DFT results

BaMg2O3 (P-3m1) / r2SCAN / cell volume V (Z = 1): 75.96 Å³
C40 TaGe2 / r2SCAN / cell volume V (9 atoms): 144.3 Å³
Ba3Cu4Zn2 (C2/m) / r2SCAN / cell volume V (18 atoms): 456.8 Å³ / volume per atom: 25.38 Å³
platinum phosphide Pt3P2 (P-4m2, tetragonal) / MACE-MPA-0 (machine-learned potential) / cell volume V: 78.64 Å³ / number of formula units Z: 1 / volume per atom: 15.73 Å³
ZnGa2S4 (Aem2) / PBEsol / cell volume V: 577.8 Å³ / number of formula units Z: 4
potassium platinum phosphide K2PtP2 (Cmcm, orthorhombic) / r2SCAN+rVV10 / cell volume V: 480.6 Å³ / number of formula units Z: 4
silver copper chloride Ag2Cu2Cl7 (P-1, triclinic) / r2SCAN+U+rVV10 / cell volume V (11 atoms): 265.6 Å³
Se2I (C2/m, monoclinic) / r2SCAN+D3(BJ) / cell volume V: 378.0 Å³ / number of formula units Z: 4
rubidium manganese chloride Rb2MnCl6 (Fm-3m, cubic) / r2SCAN+U+rVV10 / cell volume V: 929.9 Å³ / number of atoms in the cell: 36 / volume per atom: 25.83 Å³
barium lanthanum silver oxide Ba2LaAg3O7 (Pmmm, orthorhombic) / PBE / cell volume V (13 atoms): 213.9 Å³ / volume per atom: 16.46 Å³
L21 YCu2In / r2SCAN / cell volume V (16 atoms): 287.0 Å³
C54 TiSi2 (Fddd) / TM / cell volume V: 330.0 Å³ / number of atoms in the cell: 24
hafnium niobium vanadium carbide HfNb2VC4 (R3m, rhombohedral) / PBE / cell volume V (hexagonal axes): 264.3 Å³ / number of atoms in the cell: 24
barium bismuth selenide BaBiSe3 (Imma, orthorhombic) / MS-PBEl / cell volume V (20 atoms): 652.8 Å³
Ba2FeTaO6 (Fm-3m) / HSE06 (remark: not the ground state) / cell volume V: 530.9 Å³ / number of formula units Z: 4
magnesium manganese telluride Mg3MnTe4 (I-42m, tetragonal) / r2SCAN / cell volume V: 532.8 Å³ / number of atoms in the cell: 16 / volume per atom: 33.30 Å³
sulvanite-type Cu3NbTe4 (P-43m) / MACE-MPA-0 (machine-learned potential) / cell volume V (8 atoms): 223.1 Å³
WMoGeSi3 (P4mm, tetragonal) / r2SCAN / cell volume V: 82.86 Å³ / number of formula units Z: 1 / volume per atom: 13.81 Å³
InAl3As4 (P-43m) / PET-OMat-S (machine-learned potential) / cell volume V: 199.2 Å³ / number of atoms in the cell: 8 / volume per atom: 24.90 Å³
Mg2Si (P42/mnm) / r2SCAN / cell volume V: 147.2 Å³ / number of formula units Z: 2
cesium bismuth oxide Cs3BiO4 (Pnma, orthorhombic) / r2SCAN+rVV10 / cell volume V (32 atoms): 825.9 Å³ / volume per atom: 25.81 Å³
EuMoN2 (P63/mmc) / PBE / cell volume V (Z = 2): 97.60 Å³ / volume per atom: 12.20 Å³
Sc3BiN (R-3m) / PET-OMat-S (machine-learned potential) / cell volume V (hexagonal axes): 274.8 Å³ / number of atoms in the cell: 15 / volume per atom: 18.32 Å³
A15 Nb / PBEsol / cell volume V (8 atoms): 143.2 Å³